DFT results

Co2MnMoNi4 in P4/mmm (superlattice with 1/1 periodicity) was studied in SCAN+rVV10, where its net magnetization equals 0.92 μB per atom.